Calculated properties

* AgCuCdSiTe4 (I-4): r2SCAN+rVV10 unit-cell volume 468.0 Å³, number of formula units Z 2, volume per atom 29.25 Å³
* Se2 Ta1 (Cm): r2SCAN+D3(BJ) cell volume 263.0 Å³, number of formula units Z 4
* Ba1 Br2 F2 Sr1 (P4mm): r²SCAN unit cell volume 142.3 Å³, number of atoms in the cell 6
* O1 Se1 Th1 (P4/nmm): SevenNet-l3i5 (machine-learned potential) unit cell volume 116.1 Å³, number of atoms in the cell 6
* Ta8Fe (I4/mmm): r²SCAN cell volume 310.7 Å³, number of atoms in the cell 18
* Ba1 Ca2 Zn2 (Cmmm): MACE-MPA-0 (machine-learned potential) (remark: doubtful: it relaxed to a cell whose proportions differ from the given one's by over 8%) conventional cell volume 330.4 Å³, number of formula units Z 2
* Mn1 S4 V1 (P-1): rVV10 (remark: doubtful) conventional cell volume (Z = 1) 107.2 Å³, volume per atom 17.87 Å³
* Ti2 W1 (I4/mmm): r2SCAN+SOC cell volume V 99.23 Å³, number of atoms in the cell 6
* La2 O6 Sn1 Zn1 (P4/mmm): MACE-MPA-0 (machine-learned potential) unit-cell volume (Z = 1) 132.4 Å³
* Se2 Sn1 Ta1 (P-6m2): GGA-PBEsol volume of the conventional unit cell (4 atoms) 91.35 Å³, volume per atom 22.84 Å³
* WCo8 (I4/mmm): MACE-MPA-0 (machine-learned potential) conventional cell volume (18 atoms) 202.2 Å³, volume per atom 11.23 Å³
* CuPt-ordered InAlP2 (R3m): LDA unit cell volume (hexagonal axes) 270.0 Å³, number of formula units Z 3
* Sn12Ge4O31S (Fmm2): HSE unit cell volume (192 atoms) 2225 Å³
* Cu3 O4 Ti1 (C2/m): r²SCAN cell volume 189.4 Å³, number of atoms in the cell 16, volume per atom 11.84 Å³
* Ag1 Ga3 Sb2 Te2 (P-4m2): r2SCAN+rVV10 unit cell volume 234.9 Å³, number of atoms in the cell 8, volume per atom 29.36 Å³
* ordered Sc0.8In0.2N (I4/m): GGA-PBEsol conventional cell volume (20 atoms) 229.5 Å³
* Y3Pd(PO4)4 (P1): r²SCAN volume of the conventional unit cell (Z = 1) 276.2 Å³, volume per atom 11.51 Å³
* Au1 Cu1 Sn8 (C222): MACE-MPA-0 (machine-learned potential) cell volume V 508.5 Å³, number of atoms in the cell 20
* Al2 P1 Sb1 (P3m1): MACE-MPA-0 (machine-learned potential) volume of the unit cell 99.56 Å³, number of formula units Z 1
* Cd1 F6 Pb1 (R-3): r²SCAN volume of the unit cell (hexagonal axes) 291.4 Å³, number of atoms in the cell 24
* Cs2 O1 (P42/mnm): r²SCAN conventional cell volume (6 atoms) 211.6 Å³
* Bi4 O4 S1 Te1 (Cmmm): HSE conventional cell volume (20 atoms) 378.1 Å³
* Cs2 Sn1 Te4 Zn1 (I-42m): r²SCAN unit cell volume (16 atoms) 626.8 Å³
* Ge2 Ta2 Ti1 Zr1 (Cmcm): GGA-PBEsol unit cell volume 420.1 Å³, number of formula units Z 4